## LiCu2GaTi2O8 (#44)
r²SCAN+U results
volume of the conventional unit cell: 295.4 Å³
number of formula units Z: 2

## indium monosulfide (#194)
PBE+D3(BJ) results
volume of the conventional unit cell: 209.0 Å³
number of atoms in the cell: 8

## Ge3B4O8Te4 (P1)
DFT-PBE results
volume of the conventional unit cell (19 atoms): 543.0 Å³

## Mg2RhAu (#123)
DFT (r2SCAN) results
volume of the conventional unit cell (4 atoms): 63.68 Å³

## SnS3 (P21212)
r²SCAN+rVV10 results
volume of the conventional unit cell: 186.3 Å³
number of atoms in the cell: 8

## Pd2AuIn3 (P-3m1)
hybrid DFT (HSE06) results
volume of the conventional unit cell (6 atoms): 109.9 Å³

## CuAlI4 (#82)
r²SCAN+rVV10 results
volume of the conventional unit cell (12 atoms): 424.2 Å³

## WCo2Ni (#123)
DFT-PBEsol results
volume of the conventional unit cell (Z = 1): 45.17 Å³

## V6W5Mo (#71)
PET-MAD-S 1.6 (machine-learned potential) results
volume of the conventional unit cell (Z = 2): 350.2 Å³
volume per atom: 14.59 Å³

## Co3Ru (#194)
DFT-PBEsol results
volume of the conventional unit cell: 87.42 Å³
number of atoms in the cell: 8
volume per atom: 10.93 Å³

## Hf3Zr3GaBi2 (#189)
DFT (r2SCAN) results
volume of the conventional unit cell: 200.6 Å³
number of atoms in the cell: 9

## lithium metaarsenate (#15)
HSEsol results
volume of the conventional unit cell (Z = 8): 457.2 Å³

## ZrTaAu8 (#65)
hybrid DFT (HSE06) results
volume of the conventional unit cell (20 atoms): 358.8 Å³
volume per atom: 17.94 Å³

## B2 TiCo
SCAN results
volume of the conventional unit cell (Z = 1): 26.50 Å³
volume per atom: 13.25 Å³

## PtPd4MgGe (P4/mmm)
PET-OMat-S (machine-learned potential) results
volume of the conventional unit cell: 113.5 Å³
number of atoms in the cell: 7

## CaCo2Ge2 (I4/mmm)
DFT-PBEsol results
volume of the conventional unit cell: 156.3 Å³
number of atoms in the cell: 10

## Mn2Ge (#194)
DFT-PBEsol results
volume of the conventional unit cell: 73.13 Å³
number of formula units Z: 2

## CaCu2SiP (I4mm)
PET-OMat-S (machine-learned potential) results
volume of the conventional unit cell: 158.7 Å³
number of atoms in the cell: 10

## alpha-nickel molybdate
hybrid DFT (HSE06) results
volume of the conventional unit cell (48 atoms): 587.8 Å³

## Y2Sc3GaN6 (#12)
DFT (r2SCAN) results
volume of the conventional unit cell (24 atoms): 292.9 Å³

## Zn2SeS (#8)
DFT (r2SCAN) results
volume of the conventional unit cell: 337.9 Å³
number of formula units Z: 4

## Zn3SeTe2 (#9)
DFT (r2SCAN) results
volume of the conventional unit cell: 636.3 Å³
number of atoms in the cell: 24

## beryllium selenate (#82)
DFT (LDA) results
volume of the conventional unit cell (12 atoms): 148.8 Å³

## Au3Cu3Sn2 (R-3m)
PW91 results
volume of the conventional unit cell (hexagonal axes, 24 atoms): 421.1 Å³
volume per atom: 17.55 Å³

## Cr2NiB2 (Immm)
DFT (r2SCAN) results
volume of the conventional unit cell: 86.68 Å³
number of atoms in the cell: 10

## CaAuSb (#186)
WC results
remark: doubtful: it relaxed to a cell whose proportions differ from the given one's by over 8%
volume of the conventional unit cell (6 atoms): 142.7 Å³

## K5HfO3N (#61)
DFT (r2SCAN) results
volume of the conventional unit cell: 1702 Å³
number of formula units Z: 8

## Ag2CdGeSe3Te (#8)
HSEsol results
volume of the conventional unit cell: 429.7 Å³
number of atoms in the cell: 16

## calcite CaCO3 (R-3c)
DFT-PBEsol results
volume of the conventional unit cell (hexagonal axes): 364.5 Å³
number of atoms in the cell: 30
volume per atom: 12.15 Å³

## CaSn3O4 (P-62c)
hybrid DFT (HSE06) results
volume of the conventional unit cell (Z = 2): 276.5 Å³
volume per atom: 17.28 Å³

## Zr4IrCu (P4/mmm)
DFT-PBEsol results
volume of the conventional unit cell (Z = 1): 113.4 Å³
volume per atom: 18.90 Å³

## gallium(III) telluride (#14)
DFT (r2SCAN) results
volume of the conventional unit cell (20 atoms): 693.2 Å³